Computed values

Fe3Sc2Si (space group #194) was studied in PBEsol (remark: the magnetic order is undecided), where its total magnetic moment per formula unit equals 0.00 μB.
Within r2SCANh, NaLiGeF6 (space group P321) is found to have a total magnetic moment per formula unit of 0.00 μB.
L12 Pd3Y was studied in LAK, where its total magnetic moment per formula unit equals 0.00 μB.
nickel germanide (NiGe) (space group #129) was studied in r2SCAN, where its total magnetic moment per formula unit equals 0.00 μB.
Ca7Si16O39 (space group #146) was studied in r2SCAN, where its total magnetic moment per formula unit equals 0.00 μB.
Within r2SCAN, VSi (space group #216) (remark: another spin order may be lower) is found to have a total magnetic moment per formula unit of 1.00 μB.
Pb10TlAu3Cr2 (space group #5) was studied in PBE, where its total magnetic moment per formula unit equals 0.00 μB.
MgAgAs-type PbAuY was studied in r2SCAN, where its total magnetic moment per formula unit equals 0.00 μB.
Within r2SCAN, AlPtRhUSi (space group #129) is found to have a total magnetic moment per formula unit of 0.00 μB.
Sc2MnAuC (space group P4/mmm) was studied in PBEsol (remark: not the ground state; doubtful), where its total magnetic moment per formula unit equals 1.14 μB.
Ag2SbF8 (space group #12) was studied in r2SCAN+rVV10, where its total magnetic moment per formula unit equals 1.00 μB.
AmCuFr2Br6 (space group #225) was studied in r2SCAN+rVV10, where its total magnetic moment per formula unit equals 6.0 μB.
Al3Cu3Co (space group #160) was studied in r2SCAN (remark: another spin order may be lower), where its total magnetic moment per formula unit equals 1.08 μB.
NpInBa2S6 (space group #14) was studied in r2SCAN+rVV10, where its total magnetic moment per formula unit equals 2.0 μB.
VRb4P2H2 (space group #139) was studied in r2SCAN (remark: the magnetic order is undecided), where its total magnetic moment per formula unit equals 1.00 μB.
ZnLi3 (space group #139) was studied in r2SCAN+rVV10, where its total magnetic moment per formula unit equals 0.00 μB.
Cd4Sc5 (space group #193) was studied in r2SCAN, where its total magnetic moment per formula unit equals 0.00 μB.
Within r2SCAN, GaCeSi2 (space group #164) is found to have a total magnetic moment per formula unit of 0.98 μB.
Within PBE, MnFePdNi5 (space group Amm2) (remark: another spin order may be lower) is found to have a total magnetic moment per formula unit of 9.76 μB.
BaC2N2 (space group #166) was studied in r2SCAN, where its total magnetic moment per formula unit equals 0.00 μB.
Within r2SCAN, inverse spinel zinc orthostannate (space group #91) is found to have a total magnetic moment per formula unit of 0.00 μB.
Within HSE06, CaZn(SO4)2 (space group P-4n2) is found to have a total magnetic moment per formula unit of 0.00 μB.
Within r2SCAN+rVV10, Co4Ir3 (space group #166) (remark: other calculations of this phase find no net moment) is found to have a total magnetic moment per formula unit of 8.58 μB.
VRuPd (space group Cmc21) was studied in r2SCAN, where its total magnetic moment per formula unit equals 0.00 μB.